First-principles data

According to HSE06, of the electrons alone, at long wavelengths, GdB3O6 in P-1 has an index of refraction of 1.649 and a n_max − n_min of 0.132.

According to r2SCAN+U, of the electrons alone, at long wavelengths, Li4Be3V3O12Cl in P-43n has an index of refraction of 1.746 and a n_max − n_min of 0.000.